r2SCAN+rVV10 run on P63/mmc Ti(0001) on P42/nmc HfO2(100), fit 4 finished: minimum distance across the interface d_min = 1.98 Å, interface dipole Δ = 2.77 eV
r2SCAN+rVV10 run on Fm-3m Pt(111) on C2/m AlNbO4(20-1), fit 3 finished: minimum distance across the interface d_min = 2.04 Å, interface dipole Δ = 0.994 eV
r2SCAN+rVV10 run on TmTl(111) (Pm-3m) deposited on Ca2Sn(100) (Pnma) finished: minimum distance across the interface d_min = 3.08 Å, interface dipole Δ = 0.62 eV
r2SCAN+rVV10 run on TiSi2(010) (Cmcm) deposited on BaMg2Bi2(0001) (P-3m1) finished: minimum distance across the interface d_min = 2.70 Å, interface dipole Δ = 0.616 eV